Computed values

[PBEsol] CoNiAgCu (No. 25): magnetic moment = 0.51 μB per atom
[r²SCAN] AgIn(SeO4)2 (C2/m): elastic constant (C46) = 4.3 GPa